DFT results

crystal & symmetry & functional & result \\
\hline
AgBaSbSe3 & C2/c & r2SCAN+rVV10 & hole mass (at 5° from c) 1.0 m_e; hole mass (at 5° from the normal to the bc plane) 1.8 m_e; hole mass (along b) 1.9 m_e \\
Mg2Tl3Cl7 & Cmmm & r2SCAN+rVV10 & hole mass (along c) 0.75 m_e; hole mass (along a) 1.4 m_e; hole mass (along b) 3.1 m_e \\
Li2PbSiSe3S & Cm & DFT-r2SCAN & hole mass (at 11° from the normal to the bc plane) 0.58 m_e; hole mass (along b) 0.59 m_e; hole mass (at 11° from c) 1.6 m_e \\
LaP7 & P21/c & DFT-r2SCAN & hole mass (at 24° from c) 0.99 m_e; hole mass (at 24° from the normal to the bc plane) 1.5 m_e; hole mass (along b) 3.0 m_e \\